Simulation summary

We ran r2SCAN meta-GGA on Sn2GeC [P-6m2] and found that its density of states within about 0.2 eV of the Fermi level is 0.375 states/eV per atom.